Computed values

We ran an estimate of the branch point (r2SCAN) on Zn2NCl [Pna2_1] and found that its branch-point energy EBP above the valence-band edge is 2.06 eV.
We ran an estimate of the branch point (r2SCAN+rVV10) on Ga7AlSb8 [F-43m] and found that its branch-point energy EBP above the valence-band edge is -0.04 eV.